Simulation summary

We ran r2SCAN+rVV10 on ZnSnAsP [I2$_1$2$_1$2$_1$] and found that its unit-cell volume (Z = 4) is 377.9 Å³ and its volume per atom is 23.62 Å³.
We ran PBE on LaV$_2$B$_6$ [Immm] and found that its volume of the unit cell (Z = 2) is 180.9 Å³.
We ran r²SCAN on ZrVGe [I4/mmm] and found that its cell volume V (12 atoms) is 205.6 Å³.
When CuIn$_2$O$_4$ [Fd-3m] is calculated with MACE-MPA-0 (machine-learned potential), the unit cell volume is 739.3 Å³, the number of formula units Z is 8 and the volume per atom is 13.20 Å³.
We ran r²SCAN on Cu$_2$FeSiSe$_4$ [Fmm2] (remark: not the ground state) and found that its cell volume V is 673.8 Å³ and its number of formula units Z is 4.
We ran HSE06 on Pd$_4$Si [Cmmm] and found that its cell volume (10 atoms) is 151.2 Å³ and its volume per atom is 15.12 Å³.
When Ag$_2$HgGeSeTe$_3$ [Cm] is calculated with PBEsol, the unit cell volume is 475.9 Å³ and the number of formula units Z is 2.
We ran PBE on ordered InP$_{0.5}$Sb$_{0.5}$ [P3m1] and found that its volume of the conventional unit cell (4 atoms) is 125.1 Å³ and its volume per atom is 31.28 Å³.
We ran r2SCAN+rVV10 on Sr$_4$Bi$_3$ [I-43d] and found that its volume of the unit cell is 1032 Å³ and its number of atoms in the cell is 28.
When K$_2$PtTe$_2$ [Immm] is calculated with rev-vdW-DF2, the volume of the unit cell (Z = 2) is 320.1 Å³ and the volume per atom is 32.01 Å³.
When GeSi$_7$C$_8$ [Pm] is calculated with r²SCAN, the conventional cell volume is 168.3 Å³, the number of formula units Z is 1 and the volume per atom is 10.52 Å³.
We ran PET-MAD-S 1.6+D3(BJ) (machine-learned potential) on K$_2$PbSnICl$_5$ [Pmmm] and found that its unit cell volume is 367.5 Å³, its number of formula units Z is 1 and its volume per atom is 36.75 Å³.
When Sc$_5$As$_4$Te [P6$_3$/mmc] is calculated with r²SCAN, the unit cell volume (20 atoms) is 428.8 Å³ and the volume per atom is 21.44 Å³.
We ran MACE-MPA-0 (machine-learned potential) on NbWMo2Ge8 [Pmmm] and found that its volume of the unit cell (12 atoms) is 189.7 Å³ and its volume per atom is 15.81 Å³.
We ran rigid-ion Morse (force field) on rutile germanium dioxide [P4$_2$/mnm] and found that its unit-cell volume is 56.42 Å³, its number of formula units Z is 2 and its volume per atom is 9.403 Å³.
When wurtzite indium arsenide is calculated with PBE, the unit-cell volume is 118.5 Å³, the number of atoms in the cell is 4 and the volume per atom is 29.61 Å³.
We ran PBEsol on Al2SiO5 [Cmcm] and found that its volume of the conventional unit cell is 297.2 Å³, its number of atoms in the cell is 32 and its volume per atom is 9.286 Å³.
When YLuPt$_2$In$_4$ [Amm2] is calculated with PBEsol, the unit cell volume (Z = 2) is 339.4 Å³.
When BaSrAu [Pbca] is calculated with r²SCAN, the volume of the unit cell is 974.4 Å³ and the number of formula units Z is 8.
We ran r²SCAN on ScZrN2 [R-3m] and found that its cell volume V (hexagonal axes) is 140.5 Å³ and its number of formula units Z is 3.
When niobium dioxide [I4$_1$/amd] is calculated with LDA, the unit cell volume (Z = 4) is 136.8 Å³.
We ran PBE on antifluorite Rb2Te [Fm-3m] and found that its unit-cell volume is 640.5 Å³, its number of atoms in the cell is 12 and its volume per atom is 53.37 Å³.
When zinc-blende AlP [F-43m] is calculated with PBE, the unit cell volume (Z = 4) is 167.4 Å³ and the volume per atom is 20.93 Å³.
We ran HSE06 on BeCu2GeSe2S2 [C2] and found that its cell volume V (Z = 2) is 301.2 Å³.